Computed values

Au2Sc [I4/mmm, #139] was studied in GGA-PBEsol, where its lowest zone-center optical phonon frequency (negative if imaginary) equals 98.28 cm⁻¹, its directionally averaged linear coefficient of thermal expansion (CTE) at 300 K equals 11.79 10⁻⁶/K, its α⊥c(300 K) equals 11.51 10⁻⁶/K, its CTE ∥ c at 300 K equals 12.36 10⁻⁶/K, its Grüneisen constant γ at 300 K equals 2.180 and its constant-pressure heat capacity (Cp) at 300 K equals 74.16 J/(mol K).